trigonal Ag3AlGa2S6 in P31m | HSE06 | unit cell volume: 224.7 Å³ | number of atoms in the cell: 12
MgAg6Al in P-6m2 | r2SCAN | conventional cell volume (Z = 1): 135.8 Å³
Ca2PdIn3 in P63/mmc | r2SCAN | cell volume: 286.3 Å³ | number of atoms in the cell: 12
SbClF2 in Cm | HSE06+D3 | conventional cell volume: 176.1 Å³ | number of atoms in the cell: 8
RuWO4 in P-421m | r²SCAN+rVV10 | unit-cell volume (Z = 2): 129.0 Å³
tetragonal WRuIr2Pt in P4/nmm | r2SCAN | volume of the unit cell (Z = 2): 146.0 Å³
monoclinic Hg2WO4 in P2_1/c | HSE06 | volume of the conventional unit cell (Z = 4): 494.5 Å³
monoclinic In6BiSb2Te2Se in C2/m | r2SCAN | unit cell volume: 687.4 Å³ | number of atoms in the cell: 24